Calculated properties

| Compound | Space group | Method | net magnetic moment μ [Bohr magnetons per atom] |
|---|---|---|---|
| Li3O4U | Pmmm, No. 47 | PBEsol | 0.12 |
| CoFePt2 | I4/mmm, No. 139 | r2SCAN | 1.50 |
| BaGa2Pt2 | P2_1/c, No. 14 | r2SCAN | 0.00 |
| CeHPtSb | P3m1, No. 156 | r2SCAN | 0.00 |